DFT results

1. CaScO(AsO4) in C2/c: r2SCAN shifted to the HSE06 gap optical absorption edge at 1 μm⁻¹ (direct transitions only) 5.07 eV, computed energy difference ΔE (absorption onset minus band gap) 0.22 eV, optical absorption edge at 10 μm⁻¹ (direct transitions only) 6.32 eV, direct absorption coefficient at 589 nm 0.00 per μm, theoretical maximum power conversion efficiency of a 0.5 μm thick solar cell from direct absorption 0.0 %
2. C₇H₅AgN₂ in P2₁/c, No. 14: r2SCAN+rVV10 shifted to the HSE06 gap optical absorption edge at 1 μm⁻¹ (direct transitions only) 4.37 eV, computed energy difference ΔE (absorption onset minus band gap) 0.37 eV, optical absorption edge at 10 μm⁻¹ (direct transitions only) 4.46 eV, direct absorption coefficient at 589 nm 0.00 per μm, theoretical maximum power conversion efficiency of a 0.5 μm thick solar cell from direct absorption 0.0 %
3. TlMoF₄ in C2/c, No. 15: r2SCAN+U shifted to the HSE06 gap optical absorption edge at 1 μm⁻¹ (direct transitions only) 4.15 eV, computed energy difference ΔE (absorption onset minus band gap) 0.43 eV, optical absorption edge at 10 μm⁻¹ (direct transitions only) 5.24 eV, direct absorption coefficient at 589 nm 0.00 per μm, theoretical maximum power conversion efficiency of a 0.5 μm thick solar cell from direct absorption 0.0 %
4. Cd(SH)2 in P-1: r2SCAN+rVV10 shifted to the HSE06 gap optical absorption edge at 1 μm⁻¹ (direct transitions only) 3.53 eV, computed energy difference ΔE (absorption onset minus band gap) 0.06 eV, optical absorption edge at 10 μm⁻¹ (direct transitions only) 4.58 eV, direct absorption coefficient at 589 nm 0.00 per μm, theoretical maximum power conversion efficiency of a 0.5 μm thick solar cell from direct absorption 1.1 %
5. KNaZnCl₄ in P2₁/m, No. 11: r2SCAN+rVV10 shifted to the HSE06 gap optical absorption edge at 1 μm⁻¹ (direct transitions only) 6.02 eV, computed energy difference ΔE (absorption onset minus band gap) 0.06 eV, optical absorption edge at 10 μm⁻¹ (direct transitions only) 6.77 eV, direct absorption coefficient at 589 nm 0.00 per μm, theoretical maximum power conversion efficiency of a 0.5 μm thick solar cell from direct absorption 0.0 %
6. BaBeTiO4 in Cm: r2SCAN shifted to the HSE06 gap optical absorption edge at 1 μm⁻¹ (direct transitions only) 5.96 eV, computed energy difference ΔE (absorption onset minus band gap) 0.13 eV, optical absorption edge at 10 μm⁻¹ (direct transitions only) 6.31 eV, direct absorption coefficient at 589 nm 0.00 per μm, theoretical maximum power conversion efficiency of a 0.5 μm thick solar cell from direct absorption 0.0 %
7. BaSr₂MoN₄ in Pmn2₁, No. 31: r2SCAN shifted to the HSE06 gap optical absorption edge at 1 μm⁻¹ (direct transitions only) 3.41 eV, computed energy difference ΔE (absorption onset minus band gap) 0.24 eV, optical absorption edge at 10 μm⁻¹ (direct transitions only) 3.67 eV, direct absorption coefficient at 589 nm 0.00 per μm, theoretical maximum power conversion efficiency of a 0.5 μm thick solar cell from direct absorption 1.9 %
8. Cs₂PbCl₂F₂ in I4/mmm, No. 139: r2SCAN+rVV10 shifted to the HSE06 gap optical absorption edge at 1 μm⁻¹ (direct transitions only) 4.37 eV, computed energy difference ΔE (absorption onset minus band gap) 0.01 eV, optical absorption edge at 10 μm⁻¹ (direct transitions only) 5.33 eV, direct absorption coefficient at 589 nm 0.00 per μm, theoretical maximum power conversion efficiency of a 0.5 μm thick solar cell from direct absorption 0.0 %
9. (P₃N₅H₅Cl₄)(P₂O₂NCl₄) in P1̄, No. 2: r2SCAN+rVV10 shifted to the HSE06 gap optical absorption edge at 1 μm⁻¹ (direct transitions only) 6.12 eV, computed energy difference ΔE (absorption onset minus band gap) 0.57 eV, optical absorption edge at 10 μm⁻¹ (direct transitions only) 7.05 eV, direct absorption coefficient at 589 nm 0.00 per μm, theoretical maximum power conversion efficiency of a 0.5 μm thick solar cell from direct absorption 0.0 %
10. K₃Mg₂HgF₉ in P3̄m1, No. 164: r2SCAN shifted to the HSE06 gap optical absorption edge at 1 μm⁻¹ (direct transitions only) 6.48 eV, computed energy difference ΔE (absorption onset minus band gap) 0.93 eV, optical absorption edge at 10 μm⁻¹ (direct transitions only) 6.97 eV, direct absorption coefficient at 589 nm 0.00 per μm, theoretical maximum power conversion efficiency of a 0.5 μm thick solar cell from direct absorption 0.0 %
11. CsPF6 in R-3: r2SCAN shifted to the HSE06 gap optical absorption edge at 1 μm⁻¹ (direct transitions only) 10.79 eV, computed energy difference ΔE (absorption onset minus band gap) 0.80 eV, optical absorption edge at 10 μm⁻¹ (direct transitions only) 11.29 eV, direct absorption coefficient at 589 nm 0.00 per μm, theoretical maximum power conversion efficiency of a 0.5 μm thick solar cell from direct absorption 0.0 %
12. Rb2Cr2O(AsO4)2 in Pnma: r2SCAN+U shifted to the HSE06 gap optical absorption edge at 1 μm⁻¹ (direct transitions only) 4.63 eV, computed energy difference ΔE (absorption onset minus band gap) 0.74 eV, optical absorption edge at 10 μm⁻¹ (direct transitions only) 5.83 eV, direct absorption coefficient at 589 nm 0.00 per μm, theoretical maximum power conversion efficiency of a 0.5 μm thick solar cell from direct absorption 0.0 %
13. Na₂NpTeO₇ in Ama2, No. 40: r2SCAN shifted to the HSE06 gap optical absorption edge at 1 μm⁻¹ (direct transitions only) 3.59 eV, computed energy difference ΔE (absorption onset minus band gap) 0.11 eV, optical absorption edge at 10 μm⁻¹ (direct transitions only) 4.29 eV, direct absorption coefficient at 589 nm 0.00 per μm, theoretical maximum power conversion efficiency of a 0.5 μm thick solar cell from direct absorption 0.8 %
14. CoFeP2O7 in P1: r2SCAN+U shifted to the HSE06 gap optical absorption edge at 1 μm⁻¹ (direct transitions only) 3.76 eV, computed energy difference ΔE (absorption onset minus band gap) 0.04 eV, optical absorption edge at 10 μm⁻¹ (direct transitions only) 6.57 eV, direct absorption coefficient at 589 nm 0.00 per μm, theoretical maximum power conversion efficiency of a 0.5 μm thick solar cell from direct absorption 0.2 %
15. Sc₂Mo₃O₁₂ (scandium molybdate) in Pbcn, No. 60: r2SCAN shifted to the HSE06 gap optical absorption edge at 1 μm⁻¹ (direct transitions only) 5.27 eV, computed energy difference ΔE (absorption onset minus band gap) 0.12 eV, optical absorption edge at 10 μm⁻¹ (direct transitions only) 5.48 eV, direct absorption coefficient at 589 nm 0.00 per μm, theoretical maximum power conversion efficiency of a 0.5 μm thick solar cell from direct absorption 0.0 %
16. KNaMgCl₄ in P2₁/m, No. 11: r2SCAN+rVV10 shifted to the HSE06 gap optical absorption edge at 1 μm⁻¹ (direct transitions only) 6.42 eV, computed energy difference ΔE (absorption onset minus band gap) 0.07 eV, optical absorption edge at 10 μm⁻¹ (direct transitions only) 7.29 eV, direct absorption coefficient at 589 nm 0.00 per μm, theoretical maximum power conversion efficiency of a 0.5 μm thick solar cell from direct absorption 0.0 %
17. U₂O₅ (diuranium pentoxide) in C2/c, No. 15: r2SCAN+U shifted to the HSE06 gap optical absorption edge at 1 μm⁻¹ (direct transitions only) 3.86 eV, computed energy difference ΔE (absorption onset minus band gap) 0.73 eV, optical absorption edge at 10 μm⁻¹ (direct transitions only) 5.27 eV, direct absorption coefficient at 589 nm 0.00 per μm, theoretical maximum power conversion efficiency of a 0.5 μm thick solar cell from direct absorption 0.4 %
18. C₃₀H₂₂ in P1̄, No. 2: r2SCAN+rVV10 shifted to the HSE06 gap optical absorption edge at 1 μm⁻¹ (direct transitions only) 4.07 eV, computed energy difference ΔE (absorption onset minus band gap) 0.12 eV, optical absorption edge at 10 μm⁻¹ (direct transitions only) 4.07 eV, direct absorption coefficient at 589 nm 0.00 per μm, theoretical maximum power conversion efficiency of a 0.5 μm thick solar cell from direct absorption 0.0 %
19. RbVO₂(IO₃)₂ in P1̄, No. 2: r2SCAN shifted to the HSE06 gap optical absorption edge at 1 μm⁻¹ (direct transitions only) 4.34 eV, computed energy difference ΔE (absorption onset minus band gap) 0.09 eV, optical absorption edge at 10 μm⁻¹ (direct transitions only) 4.73 eV, direct absorption coefficient at 589 nm 0.00 per μm, theoretical maximum power conversion efficiency of a 0.5 μm thick solar cell from direct absorption 0.0 %
20. CsInP₂O₇ (cesium indium pyrophosphate) in P2₁/c, No. 14: r2SCAN shifted to the HSE06 gap optical absorption edge at 1 μm⁻¹ (direct transitions only) 6.88 eV, computed energy difference ΔE (absorption onset minus band gap) 0.89 eV, optical absorption edge at 10 μm⁻¹ (direct transitions only) 7.62 eV, direct absorption coefficient at 589 nm 0.00 per μm, theoretical maximum power conversion efficiency of a 0.5 μm thick solar cell from direct absorption 0.0 %
21. Ba₃Sn₂VO₉ in C2/m, No. 12: r2SCAN+U shifted to the HSE06 gap optical absorption edge at 1 μm⁻¹ (direct transitions only) 4.16 eV, computed energy difference ΔE (absorption onset minus band gap) 1.28 eV, optical absorption edge at 10 μm⁻¹ (direct transitions only) 4.38 eV, direct absorption coefficient at 589 nm 0.00 per μm, theoretical maximum power conversion efficiency of a 0.5 μm thick solar cell from direct absorption 0.5 %
22. Te₂O₃F₂ in P1̄, No. 2: r2SCAN+rVV10 shifted to the HSE06 gap optical absorption edge at 1 μm⁻¹ (direct transitions only) 4.82 eV, computed energy difference ΔE (absorption onset minus band gap) 0.16 eV, optical absorption edge at 10 μm⁻¹ (direct transitions only) 5.00 eV, direct absorption coefficient at 589 nm 0.00 per μm, theoretical maximum power conversion efficiency of a 0.5 μm thick solar cell from direct absorption 0.0 %
23. C₅H₁₂ClNO in P2₁/c, No. 14: r2SCAN+rVV10 shifted to the HSE06 gap optical absorption edge at 1 μm⁻¹ (direct transitions only) 6.07 eV, computed energy difference ΔE (absorption onset minus band gap) 0.14 eV, optical absorption edge at 10 μm⁻¹ (direct transitions only) 6.19 eV, direct absorption coefficient at 589 nm 0.00 per μm, theoretical maximum power conversion efficiency of a 0.5 μm thick solar cell from direct absorption 0.0 %
24. Sr₂CaPbBr₈ in P2/m, No. 10: r2SCAN shifted to the HSE06 gap with spin–orbit coupling optical absorption edge at 1 μm⁻¹ (direct transitions only) 3.92 eV, computed energy difference ΔE (absorption onset minus band gap) 0.09 eV, optical absorption edge at 10 μm⁻¹ (direct transitions only) 4.04 eV, direct absorption coefficient at 589 nm 0.00 per μm, theoretical maximum power conversion efficiency of a 0.5 μm thick solar cell from direct absorption 0.1 %
25. C₄H₇CdN₃O₆S in P1̄, No. 2: r2SCAN+rVV10 shifted to the HSE06 gap optical absorption edge at 1 μm⁻¹ (direct transitions only) 4.36 eV, computed energy difference ΔE (absorption onset minus band gap) 0.11 eV, optical absorption edge at 10 μm⁻¹ (direct transitions only) 5.26 eV, direct absorption coefficient at 589 nm 0.00 per μm, theoretical maximum power conversion efficiency of a 0.5 μm thick solar cell from direct absorption 0.0 %
26. C₁₀H₁₃ClN₂O₄S in C2/m, No. 12: r2SCAN+rVV10 shifted to the HSE06 gap optical absorption edge at 1 μm⁻¹ (direct transitions only) 4.10 eV, computed energy difference ΔE (absorption onset minus band gap) 0.00 eV, optical absorption edge at 10 μm⁻¹ (direct transitions only) 4.77 eV, direct absorption coefficient at 589 nm 0.00 per μm, theoretical maximum power conversion efficiency of a 0.5 μm thick solar cell from direct absorption 0.0 %
27. La₆CoGe₂S₁₄ in P3, No. 143: r2SCAN shifted to the HSE06 gap optical absorption edge at 1 μm⁻¹ (direct transitions only) 3.13 eV, computed energy difference ΔE (absorption onset minus band gap) 0.34 eV, optical absorption edge at 10 μm⁻¹ (direct transitions only) 4.16 eV, direct absorption coefficient at 589 nm 0.00 per μm, theoretical maximum power conversion efficiency of a 0.5 μm thick solar cell from direct absorption 3.1 %
28. Rb₃ZnB₅O₁₀ in P2₁/c, No. 14: r2SCAN shifted to the HSE06 gap optical absorption edge at 1 μm⁻¹ (direct transitions only) 6.35 eV, computed energy difference ΔE (absorption onset minus band gap) 0.31 eV, optical absorption edge at 10 μm⁻¹ (direct transitions only) 7.86 eV, direct absorption coefficient at 589 nm 0.00 per μm, theoretical maximum power conversion efficiency of a 0.5 μm thick solar cell from direct absorption 0.0 %
29. LiGaI₄ (lithium tetraiodogallate) in P2₁/c, No. 14: r2SCAN shifted to the HSE06 gap with spin–orbit coupling optical absorption edge at 1 μm⁻¹ (direct transitions only) 3.31 eV, computed energy difference ΔE (absorption onset minus band gap) 0.19 eV, optical absorption edge at 10 μm⁻¹ (direct transitions only) 3.73 eV, direct absorption coefficient at 589 nm 0.00 per μm, theoretical maximum power conversion efficiency of a 0.5 μm thick solar cell from direct absorption 2.2 %
30. K₂TlCrCl₈ in P2/m, No. 10: r2SCAN+U+rVV10 shifted to the HSE06 gap optical absorption edge at 1 μm⁻¹ (direct transitions only) 3.00 eV, computed energy difference ΔE (absorption onset minus band gap) 0.44 eV, optical absorption edge at 10 μm⁻¹ (direct transitions only) 3.89 eV, direct absorption coefficient at 589 nm 0.00 per μm, theoretical maximum power conversion efficiency of a 0.5 μm thick solar cell from direct absorption 4.0 %
31. Na7Al(CO3)2(HCO3)2F4 in P-1: r2SCAN shifted to the HSE06 gap optical absorption edge at 1 μm⁻¹ (direct transitions only) 7.96 eV, computed energy difference ΔE (absorption onset minus band gap) 0.95 eV, optical absorption edge at 10 μm⁻¹ (direct transitions only) 8.58 eV, direct absorption coefficient at 589 nm 0.00 per μm, theoretical maximum power conversion efficiency of a 0.5 μm thick solar cell from direct absorption 0.0 %
32. CaAl4Se7 in Pmn21: r2SCAN+rVV10 shifted to the HSE06 gap optical absorption edge at 1 μm⁻¹ (direct transitions only) 3.80 eV, computed energy difference ΔE (absorption onset minus band gap) 0.24 eV, optical absorption edge at 10 μm⁻¹ (direct transitions only) 4.28 eV, direct absorption coefficient at 589 nm 0.00 per μm, theoretical maximum power conversion efficiency of a 0.5 μm thick solar cell from direct absorption 0.4 %